[PBEsol+DMFT] CaV2Ga4 (I4/mmm): γ = 22.365 mJ/(mol K²)
[PBEsol+DMFT] PdNiIn3 (P3m1): γ = 4.105 mJ/(mol K²)